Formula, Space group, Case, Theory, Median mean free path of heat carriers [nm], Median speed of heat-carrying phonons [km/s], Median phonon scattering time for heat-carrying modes [ps]
Cu2ZnSiTe2S2, No. 5, 600 K, DFT-r2SCAN, 55, 2.4, 21